Simulation summary

crystal; symmetry; method; minimum waveguide pitch (two guides, λ = 532 nm) [nm]
Hf₃O₁₂Pb₄Ti; Pc, no. 7; MPB, on r2SCAN with the gap of HSE06; 683